r²SCAN predicts that MgZnNI (space group Pnma) has a vibrational free energy (50 K) of 47 meV/atom, a vibrational free energy (100 K) of 43 meV/atom, a vibrational free energy (200 K) of 24 meV/atom, a vibrational free energy (298 K) of -4 meV/atom, a vibrational free energy (600 K) of -128 meV/atom and a vibrational free energy (1000 K) of -350 meV/atom.
r²SCAN predicts that Ca3Mg2Au3 (space group P63/mcm) has an absorption of a small sphere in water (400 to 700 nm) of 34 μm²/μm³ and an absorption of a small sphere in water (700 to 1350 nm) of 4.6 μm²/μm³.
r²SCAN gives NaZr2F8 (sodium zirconium fluoride) (space group C2/m) a site moments (Zr) of 0.24 μB.
r²SCAN gives Ca2Ni5C3 (calcium nickel carbide) (space group P4/mbm) a unscreened plasma energy of free electrons of 3.04 eV, a least unscreened plasma energy over polarisations of 2.97 eV, a lowest plasmon of 12.18 eV, a plasmonic quality −ε1/ε2 at 633 nm of 0.42, a sunlight absorbed by an opaque piece of 46 % and a daylight through a 10 nm film of 38 %.
r²SCAN predicts that the Sr-Cd-In-Ga compound SrCdInGa2 (space group I-4m2) has an interband ε2 (3 eV) of 18 and an interband ε2 (5 eV) of 4.8.
r²SCAN predicts that MgSnO3 (magnesium metastannate) (space group Pnma) has a hole mass (along b) of 1.9 m_e, a hole mass (along a) of 5.6 m_e and a hole mass (along c) of 22 m_e.
r²SCAN gives the Hf-Ta-Ru compound Hf2Ta2Ru (space group I4/mmm) a plasma frequency of 5.11 eV, a rms Fermi velocity of 4.17 ×10⁵ m/s, a resistivity times mean free path of 8.41 ×10⁻¹⁶ Ω m², a lowest plasma frequency of 2.72 eV, a highest plasma frequency of 5.96 eV and a resistivity times mean free path along best axis of 6.33 ×10⁻¹⁶ Ω m².
r²SCAN predicts that In3AlF6 (indium aluminum fluoride) (space group Immm) has an electrons per atom (filled shells, F 2p) of 5.6 and a band centre from the valence band top (filled shells, F 2p) of -4.31 eV.
r²SCAN predicts that the Ti-Fe-Al compound TiFeAl2 (space group P4/mmm) has a formation energy of -0.32 eV/atom.
r2SCAN+rVV10 predicts that SbAs2P (space group Pm) (at 600 K) has a frequency below which heat is carried in 100 nm grains (50%) of 65 cm-1 and a frequency below which heat is carried in 100 nm grains (90%) of 100 cm-1.
r2SCAN+rVV10 predicts that the In-Sn-Bi compound InSn2Bi (space group I4/mmm) has an absorption of a small sphere in water (400 to 700 nm) of 5.3 μm²/μm³ and an absorption of a small sphere in water (700 to 1350 nm) of 1.0 μm²/μm³.
r²SCAN predicts that CuInSeS (space group I212121) has a bulk over shear modulus of 2.66, a longitudinal sound speed of 4.37 km/s, a transverse sound speed of 2.19 km/s, a mean sound speed of 2.45 km/s, a Debye temperature of 258 K and a minimum lattice thermal conductivity of 0.60 W/(m K).